Simulation summary

CdP2 (I4122), carriers: holes, per-atom: 0.1
functional: r2SCAN
superconducting Tc at 0.1 holes/atom (r2SCAN): 5.3 K
anisotropic Tc at a doping of 0.1 holes per atom (r2SCAN): 6.0 K
λ (r2SCAN, 0.1 holes/atom): 0.73
ω_log (r2SCAN, 0.1 holes/atom): 13.3 meV